When cubic SrCl$_2$ is calculated with rVV10, the calculated band gap is 4.9 eV. In the lab, SrCl2 (Fm-3m) shows a band gap of 7.5 eV.
We ran HSE on CaCr$_4$P$_4$O$_{16}$ [P1] and found that its calculated band gap is 2.2 eV.
When LiCd$_2$GaS$_4$ (lithium cadmium gallium sulfide) [I-42m] is calculated with r²SCAN, the calculated band gap is 2.5 eV.
When RbCsBr$_2$F$_2$ [I4mm] (P = 4 GPa) is calculated with HSE, the calculated band gap is 3.8 eV.
When Hg$_5$Pb$_3$S$_6$Se$_2$ [P3m1] (with the lattice vectors of Cd$_3$Hg$_5$S$_6$Se$_2$) is calculated with HSE (remark: doubtful), the calculated band gap is 0.3 eV.
When MnGa$_2$O$_4$ (manganese gallium oxide) [C2/m] is calculated with HSE, the calculated band gap is 3.1 eV.
We ran HSE on cubic perovskite CaSnO3 [Pm-3m] and found that its calculated band gap is 3.5 eV. In experiments on CaSnO3 (perovskite, Pnma), the optical gap is 4.44 eV.
We ran HSE on La$_2$Ru$_4$ZnSi$_3$ (lanthanum ruthenium zinc silicide) [P-4m2] and found that its calculated band gap is 0.0 eV.